First-principles data

CaNi12P6 [R-3m] by DFT-r2SCAN -> unit cell volume (hexagonal axes) 715.4 Å³, number of atoms in the cell 57
VRh [#63] by TM -> volume of the unit cell 215.4 Å³, number of formula units Z 8, volume per atom 13.46 Å³
Cu2Hg2In2TeS5 [#1] by DFT-r2SCAN -> unit cell volume 290.3 Å³, number of atoms in the cell 12
In3Al2N2P3 [#160] by PET-OMAD-S (machine-learned potential) -> conventional cell volume (hexagonal axes) 574.0 Å³, number of formula units Z 3
AuAgCl6 [#149] by DFT-PBEsol -> volume of the unit cell (8 atoms) 181.3 Å³
Hf4TaC5 [R-3m] by DFT-r2SCAN -> cell volume (hexagonal axes) 365.4 Å³, number of atoms in the cell 30
VFe3N [#221] by MACE-MPA-0 (machine-learned potential) -> volume of the conventional unit cell (Z = 1) 52.31 Å³, volume per atom 10.46 Å³
Ge7C [P-43m] by DFT-PBE -> volume of the unit cell 164.5 Å³, number of atoms in the cell 8